Calculated properties

crystal, symmetry, method, remark, ΔEf [eV atom⁻¹]
LuCo6Ge6, P6/mmm, DFT-r2SCAN, -, -0.20
Pd2PtI6, C2/m, r²SCAN+rVV10, -, -0.19
K2NaUCl6, Fm-3m, DFT-HSE06, doubtful: it includes the strain energy of another functional's geometry, -2.12
AgFeSiO4, I-4, r²SCAN+U, -, -1.92
K3Au3P2, R-3m, GAM, doubtful: it includes the strain energy of another functional's geometry, -0.38
BaMgPdSn2, I-4m2, DFT-r2SCAN, -, -0.62
Hf2AlN3, Immm, DFT (LDA), doubtful: it includes the strain energy of another functional's geometry, -1.84
MgNi6P4, P-6m2, DFT-r2SCAN, -, -0.54